DFT (PBEsol) run on AlBN2 (R3m), -3% isotropic strain within the (11-20) plane finished: lattice constant a = 2.799 Å, lattice constant c = 13.60 Å, density = 3.466 g/cm³, mean distance to the nearest neighbour = 1.600 Å, shortest distance from Al to its first shell of neighbours = 1.779 Å, longest distance from Al to its first shell of neighbours = 1.834 Å
r2SCAN+rVV10 run on NaFeSe2 (Fdd2) finished: largest atomic moment = 3.47 μB, magnetisation = 0.00 T, lead of parallel spins over the best other order = -431.3 meV per magnetic atom